Computed values

* Li2In2SiS6 in Cc: r2SCANh unit cell volume 979.0 Å³, number of formula units Z 4